formula  space group  system  method  remark  quantum efficiency η at λ = 580 nm [%]
Se8S  C2  wavelength: 580, thickness: 500, diameter: 5, bias: 0, gap: HSE06, bands: semilocal, shift: 0.2  a photodiode's simulation (drift-diffusion from r2SCAN+rVV10 and HSE06, with an input set by hand)  with an input set by hand  95